First-principles data

Crystal & Space group & Method & Result \\
\hline
monoclinic NbV$_{2}$Se$_{4}$ & C2/m & DFT (r2SCAN) & elastic constant (C46) 9.7 GPa \\
Cd3BeS4 & P-43m & DFT (r2SCAN) & energy above hull 51 meV/atom; cohesive energy 3.21 eV/atom; density 4.45 g/cm³ \\